Computed values

Within r2SCAN+rVV10, ZrTeS2 [P21/m] (at T = 600 K) is found to have a lattice thermal conductivity within one 100 nm grain (a) of 3.0 W/(m K), a lattice thermal conductivity within one 100 nm grain (b) of 3.6 W/(m K) and a lattice thermal conductivity within one 100 nm grain (c) of 0.44 W/(m K).
Ga9Ru2Ba [P6/mmm] was studied in r²SCAN, where its unscreened plasma energy of free electrons equals 3.64 eV, its least unscreened plasma energy over polarisations equals 3.29 eV, its lowest plasmon equals 13.53 eV, its sunlight absorbed by an opaque piece equals 46 %, its daylight through a 10 nm film equals 19 % and its width of hyperbolic range equals 0.00 eV.
Rh2SiAs [Pmc21] was studied in r²SCAN, where its reflectance (450 nm) equals 47 %, its reflectance (550 nm) equals 50 %, its reflectance (633 nm) equals 48 % and its reflectance (650 nm) equals 49 %.
Within r2SCAN+rVV10, Fr2PBr5 [I4mm] is found to have a mean electron effective mass of 0.76 m_e.
Al(111) deposited on Nb21S8(110) was studied in r2SCAN+rVV10, where its work of separation equals 3.78 J/m², its shortest distance across equals 2.63 Å and its contact potential equals 0.442 eV.
Within r2SCAN+rVV10, C20H15I2NO [P-1] is found to have a mean Bader basin volume (C) of 10.9 Å³, a mean Bader basin volume (H) of 7.0 Å³, a mean Bader basin volume (O) of 16.7 Å³, a mean Bader basin volume (N) of 10.6 Å³ and a mean Bader basin volume (I) of 45.9 Å³.
CsSiF5 [P212121] was studied in r2SCAN+rVV10, where its density equals 3.89 g/cm³ and its cohesive energy equals 4.89 eV/atom.
Zn2AgPd [Fm-3m] was studied in HISS, where its lowest optical phonon at the zone centre (negative if imaginary) equals 117.1 cm⁻¹.
Ga4Ru4Ca3 [I-43m] was studied in r²SCAN, where its unscreened plasma energy of free electrons equals 1.78 eV, its lowest plasmon equals 12.27 eV, its plasmonic quality −ε1/ε2 at 633 nm equals 0.57, its sunlight absorbed by an opaque piece equals 40 %, its daylight through a 10 nm film equals 39 % and its mean interband ε2 from 800 to 2500 nm equals 51.
Pd8Si2S [C2/m] was studied in r²SCAN, where its width of hyperbolic range equals 0.00 eV and its mean interband ε2 from 800 to 2500 nm equals 32.
Within r²SCAN, Sn3ZnPd4La2 [P-4m2] is found to have a states at the Fermi level per eV per atom of its element (La 5d) of 0.94, a states at the Fermi level per eV per atom of its element (La 4f) of 0.092, a states at the Fermi level per eV per atom of its element (Pd 4d) of 0.26, a states at the Fermi level per eV per atom of its element (Zn 3d) of 0.008, a states at the Fermi level per eV per atom of its element (Sn 5s) of 0.038 and a states at the Fermi level per eV per atom of its element (Sn 5p) of 0.59.
ordered YGa2.5Al0.5 [I4/mmm] was studied in r²SCAN, where its mean interband ε2 from 800 to 2500 nm equals 27.